compound; symmetry; theory; remark; result
Ir1 O6 Sr1 Te1; P-31c; DFT-r2SCAN; -; "closest Te–O contact distance 1.95 Å; closest Ir–O contact distance 2.00 Å; closest Sr–O contact distance 2.53 Å"
monoclinic niobium ditelluride; C2/m; r2SCAN+rVV10; metallic, and in good metals electrons carry most of the heat; "Wiedemann-Franz electronic thermal conductivity κel at 300 K in PBEsol with spin-orbit coupling 7.5 W/m·K; bulk modulus divided by modulus of rigidity 1.58; longitudinal sound velocity 3.24 km/s; transverse speed of sound 1.90 km/s; average sound speed v_avg 2.11 km/s; θ_Debye 210 K; minimum phonon thermal conductivity 0.44 W/m·K"
Al2 Ga2 N1 P3; Cm; DFT-PBEsol; without LO-TO splitting; top zone-centre optical mode 573 cm⁻¹
intermetallic MgInSn3; Ama2; DFT-r2SCAN; -; "unscreened Drude plasma frequency ħω_p 3.08 eV; smallest principal Drude plasma energy ħω_p 2.05 eV; lowest plasmon energy 12.56 eV; plasmonic FOM (−Re ε/Im ε) at 633 nm 0.14; solar absorptance of an opaque sample 36 %; T_lum (film thickness 10 nm) 13 %"